Pd$_5$AlSn [P4/mmm] was studied in r2SCAN meta-GGA, where its EFG V$_{zz}$ (Al) equals -0.37 ×10²¹ V/m², its Al quadrupolar asymmetry parameter η$_Q$ equals 0.00, its Al quadrupolar coupling magnitude equals 1.32 MHz, its max. NQR freq. (Al) equals 0.395 MHz, its EFG V$_{zz}$ (Sn) equals -3.07 ×10²¹ V/m² and its Sn quadrupolar asymmetry parameter η$_Q$ equals 0.00.
Within r2SCAN meta-GGA, Ca(HF)(AsF$_6$)$_2$ [P2$_1$/c] is found to have an EFG V$_{zz}$ (Ca) of 1.32 ×10²¹ V/m², a Ca quadrupolar asymmetry parameter η$_Q$ of 0.58, a Ca quadrupolar coupling magnitude of 1.30 MHz, a max. NQR freq. (Ca) of 0.269 MHz, an EFG V$_{zz}$ (H) of 4.26 ×10²¹ V/m² and a H quadrupolar asymmetry parameter η$_Q$ of 0.01.
Within r2SCAN meta-GGA, Li$_2$Ag$_4$InGa [P4/mmm] is found to have an EFG V$_{zz}$ (Ga) of 1.36 ×10²¹ V/m², a Ga quadrupolar asymmetry parameter η$_Q$ of 0.00, a Ga quadrupolar coupling magnitude of 5.62 MHz and a max. NQR freq. (Ga) of 2.81 MHz.
K$_2$Pt(CN)$_4$I$_2$ [P2$_1$/c] was studied in r2SCAN meta-GGA, where its EFG V$_{zz}$ (K) equals 1.26 ×10²¹ V/m², its K quadrupolar asymmetry parameter η$_Q$ equals 0.87, its K quadrupolar coupling magnitude equals 1.84 MHz, its max. NQR freq. (K) equals 1.03 MHz, its EFG V$_{zz}$ (I) equals 102 ×10²¹ V/m² and its I quadrupolar asymmetry parameter η$_Q$ equals 0.11.
In$_2$(TeO$_3$)$_3$ [Pnma] was studied in r2SCAN meta-GGA, where its EFG V$_{zz}$ (In) equals 4.27 ×10²¹ V/m², its In quadrupolar asymmetry parameter η$_Q$ equals 0.92, its In quadrupolar coupling magnitude equals 79.7 MHz and its max. NQR freq. (In) equals 12.3 MHz.
Within r2SCAN meta-GGA, Pd$_5$Cu$_5$Ag$_2$ [P-1] is found to have an EFG V$_{zz}$ (Ag) of 2.46 ×10²¹ V/m² and an Ag quadrupolar asymmetry parameter η$_Q$ of 0.60.
WFe4Ir [F-43m] was studied in r2SCAN meta-GGA, where its EFG V$_{zz}$ (W) equals 0.00 ×10²¹ V/m², its EFG V$_{zz}$ (Fe) equals -4.92 ×10²¹ V/m², its Fe quadrupolar asymmetry parameter η$_Q$ equals 0.00 and its EFG V$_{zz}$ (Ir) equals 0.00 ×10²¹ V/m².
U$_2$Co$_2$In [P4/mbm] was studied in r2SCAN meta-GGA, where its EFG V$_{zz}$ (Co) equals -5.17 ×10²¹ V/m², its Co quadrupolar asymmetry parameter η$_Q$ equals 0.89, its Co quadrupolar coupling magnitude equals 52.5 MHz, its max. NQR freq. (Co) equals 10.3 MHz, its EFG V$_{zz}$ (In) equals 7.99 ×10²¹ V/m² and its In quadrupolar asymmetry parameter η$_Q$ equals 0.00.
V$_2$Ru$_5$GaB$_2$ [P4/mbm] was studied in r2SCAN meta-GGA, where its EFG V$_{zz}$ (V) equals 2.83 ×10²¹ V/m², its V quadrupolar asymmetry parameter η$_Q$ equals 0.34, its V quadrupolar coupling magnitude equals 3.55 MHz, its max. NQR freq. (V) equals 0.753 MHz, its EFG V$_{zz}$ (Ga) equals 2.56 ×10²¹ V/m² and its Ga quadrupolar asymmetry parameter η$_Q$ equals 0.00.
MgNi$_7$Sb$_2$ [I4/mmm] was studied in r2SCAN meta-GGA, where its EFG V$_{zz}$ (Mg) equals -0.29 ×10²¹ V/m², its Mg quadrupolar asymmetry parameter η$_Q$ equals 0.00, its Mg quadrupolar coupling magnitude equals 1.41 MHz, its max. NQR freq. (Mg) equals 0.424 MHz, its EFG V$_{zz}$ (Sb) equals -9.50 ×10²¹ V/m² and its Sb quadrupolar asymmetry parameter η$_Q$ equals 0.00.
Sc$_3$FeRh$_4$ [P4/mmm] was studied in r2SCAN meta-GGA, where its EFG V$_{zz}$ (Fe) equals 0.49 ×10²¹ V/m² and its Fe quadrupolar asymmetry parameter η$_Q$ equals 0.00.
TaI$_2$Br$_3$ [Pmmn] was studied in r2SCAN+rVV10, where its EFG V$_{zz}$ (Ta) equals -24.2 ×10²¹ V/m², its Ta quadrupolar asymmetry parameter η$_Q$ equals 0.32, its Ta quadrupolar coupling magnitude equals 1851 MHz, its max. NQR freq. (Ta) equals 392 MHz, its EFG V$_{zz}$ (I) equals 38.2 ×10²¹ V/m² and its I quadrupolar asymmetry parameter η$_Q$ equals 0.70.
Within r2SCAN meta-GGA, CaAu$_{12}$In$_6$ [R-3] is found to have an EFG V$_{zz}$ (Ca) of 3.60 ×10²¹ V/m², a Ca quadrupolar asymmetry parameter η$_Q$ of 0.00, a Ca quadrupolar coupling magnitude of 3.55 MHz, a max. NQR freq. (Ca) of 0.760 MHz, an EFG V$_{zz}$ (In) of -13.0 ×10²¹ V/m² and an In quadrupolar asymmetry parameter η$_Q$ of 0.93.
Within r2SCAN meta-GGA, YSc$_2$Ni$_9$ [R-3m] is found to have an EFG V$_{zz}$ (Y) of 6.35 ×10²¹ V/m², an Y quadrupolar asymmetry parameter η$_Q$ of 0.00, an EFG V$_{zz}$ (Sc) of 0.41 ×10²¹ V/m², a Sc quadrupolar asymmetry parameter η$_Q$ of 0.00, a Sc quadrupolar coupling magnitude of 2.19 MHz and a max. NQR freq. (Sc) of 0.470 MHz.
Within r2SCAN meta-GGA, Y$_2$ScN$_3$ [Immm] is found to have an EFG V$_{zz}$ (Y) of -1.43 ×10²¹ V/m², an Y quadrupolar asymmetry parameter η$_Q$ of 0.93, an EFG V$_{zz}$ (Sc) of 2.05 ×10²¹ V/m², a Sc quadrupolar asymmetry parameter η$_Q$ of 0.40, a Sc quadrupolar coupling magnitude of 10.9 MHz and a max. NQR freq. (Sc) of 2.30 MHz.
Within r2SCAN+rVV10, RbYS$_2$ [R-3m] is found to have an EFG V$_{zz}$ (S) of -0.135 ×10²¹ V/m², a S quadrupolar asymmetry parameter η$_Q$ of 0.00, a S quadrupolar coupling magnitude of 0.227 MHz and a max. NQR freq. (S) of 0.113 MHz.